Calculated properties

We ran DD-r2SCANH on Br₂Cl₄K₂Mn (space group I4/mmm, No. 139) and found that its net moment is 0.33 μB per atom.